DFT results

CsBaSbBr6 in P312 / LDA (remark: doubtful: it relaxed to a cell whose proportions differ from the given one's by over 8%) / effective mass of electrons: 0.74 mₑ
ScInO3 in Pmn21 / vdW-DF2 / effective mass of electrons: 0.30 mₑ
Ba2Cr4GeSe10 in P-1 / r2SCAN+rVV10 / effective mass of electrons: 2.10 mₑ
TeOF2 in Pnna / r2SCAN+rVV10 / effective mass of electrons: 2.00 mₑ
rubidium potassium copper phosphide (RbKCuP) in P2_1/m / HSE / effective mass of electrons: 0.43 mₑ
sodium indium tin oxide (Na3In3SnO8) in R-3m / r²SCAN / effective mass of electrons: 0.33 mₑ
Mg2AlO2(BO3) in Pbam / r²SCAN / effective mass of electrons: 0.43 mₑ
rhombohedral perovskite KNbO3 / LDA / effective mass of electrons: 0.51 mₑ